DFT results

We ran PET-MAD-S 1.6 (machine-learned potential) on LaO3Y (P21/m) and found that its conventional cell volume (Z = 2) is 186.5 Å³.
When ThGeTe (I4/mmm) is calculated with r2SCAN+rVV10, the conventional cell volume (Z = 4) is 325.1 Å³.
When WN (I41md) is calculated with SevenNet-0 (machine-learned potential), the conventional cell volume (8 atoms) is 83.34 Å³ and the volume per atom is 10.42 Å³.
We ran r2SCAN on Mn4RhS8 (C2/m) and found that its conventional cell volume (26 atoms) is 456.0 Å³ and its volume per atom is 17.54 Å³.
We ran r2SCAN on Cs3RbRhO4 (Cm) and found that its conventional cell volume (18 atoms) is 428.3 Å³.
We ran PET-MAD-S 1.6 (machine-learned potential) on sanmartinite (O4WZn) and found that its conventional cell volume (Z = 2) is 131.1 Å³.
We ran LDA on InRhTa4 (I422) and found that its conventional cell volume (12 atoms) is 208.6 Å³ and its volume per atom is 17.38 Å³.
When Ru2TiW (Cmcm) is calculated with HSE06, the conventional cell volume is 231.1 Å³ and the number of atoms in the cell is 16.
We ran PBEsol on Al2InSi3C3N3 (P31m) and found that its conventional cell volume (Z = 1) is 132.9 Å³ and its volume per atom is 11.07 Å³.
We ran r2SCAN on KNaO3Ti (C2/c) and found that its conventional cell volume (24 atoms) is 341.5 Å³.
We ran MACE-MPA-0 (machine-learned potential) on LaAgInGa (F-43m) and found that its conventional cell volume is 374.6 Å³ and its number of formula units Z is 4.
When CdPb3Se3Te (R3m) is calculated with SevenNet-l3i5 (machine-learned potential), the conventional cell volume (hexagonal axes) is 843.0 Å³, the number of formula units Z is 3 and the volume per atom is 35.13 Å³.